{"formula": "AlGaAs₂ (100) [zincblende (110)]/InP (110) interface", "xc": "r²SCAN+rVV10", "remark": "not checked against measurements", "valence offset (film less substrate) [eV]": 0.10, "conduction offset (film less substrate) [eV]": 0.42}
{"formula": "Y₆WO₁₂ (01-12)/PtS (110) interface", "xc": "r²SCAN+rVV10 with HSE06 band edges", "valence offset (film less substrate) [eV]": -2.65, "conduction offset (film less substrate) [eV]": 0.202}
{"formula": "BeO (10-10)/Pb₂OClF (001) interface", "xc": "r²SCAN+rVV10 with HSE06 band edges", "valence offset (film less substrate) [eV]": -0.945, "conduction offset (film less substrate) [eV]": 5.31}
{"formula": "orthorhombic CaSnO₃ (001)/BaSiN₂ (010) interface", "xc": "r²SCAN+rVV10 with HSE06 band edges", "valence offset (film less substrate) [eV]": -3.37, "conduction offset (film less substrate) [eV]": -3.30}